DFT results

Pd2Pt6In in C2/m by r²SCAN => nearest neighbours (Pd–In) 2.76 Å, nearest neighbours (Pt–Pt) 2.76 Å
Sn6PTe3S2 in C2/m by r²SCAN+rVV10 => nearest neighbours (Sn–P) 2.82 Å, nearest neighbours (Sn–S) 2.88 Å, nearest neighbours (Sn–Te) 3.07 Å
Mg2GaCrN4 in Pmn21 by r²SCAN => nearest neighbours (Cr–N) 1.77 Å, nearest neighbours (Ga–N) 1.93 Å, nearest neighbours (Mg–N) 2.04 Å
monoclinic FeCl2 in C2/m by r²SCAN+U+rVV10 => nearest neighbours (Fe–Cl) 2.48 Å
Y7FeCl12 in R-3 by r²SCAN+rVV10 => nearest neighbours (Y–Fe) 2.55 Å, nearest neighbours (Y–Cl) 2.66 Å
monoclinic RhCu4Zn in C2/m by r²SCAN => nearest neighbours (Cu–Zn) 2.53 Å, nearest neighbours (Cu–Cu) 2.54 Å, nearest neighbours (Rh–Zn) 2.55 Å
rhombohedral CoCr(BO3)2 in R-3 by r²SCAN+U => nearest neighbours (B–O) 1.37 Å, nearest neighbours (Co–O) 1.93 Å, nearest neighbours (Cr–O) 2.00 Å
orthorhombic Ba11P10 in Immm by r²SCAN+rVV10 => nearest neighbours (P–P) 2.15 Å, nearest neighbours (Ba–P) 3.04 Å
monoclinic Ba4PdBi in C2/c by r²SCAN => nearest neighbours (Ba–Pd) 3.14 Å, nearest neighbours (Ba–Bi) 3.59 Å
orthorhombic EuAg2SiSe4 in I222 by r²SCAN+rVV10 => nearest neighbours (Si–Se) 2.28 Å, nearest neighbours (Ag–Se) 2.61 Å, nearest neighbours (Eu–Se) 3.20 Å
rhombohedral Na4LaCe3S8 in R-3m by r²SCAN => nearest neighbours (Ce–S) 2.87 Å, nearest neighbours (La–S) 2.89 Å, nearest neighbours (Na–S) 2.97 Å
trigonal Ba3Nb2MoO9 in P-3m1 by r²SCAN+U => nearest neighbours (Nb–O) 1.98 Å, nearest neighbours (Mo–O) 2.12 Å, nearest neighbours (Ba–O) 2.89 Å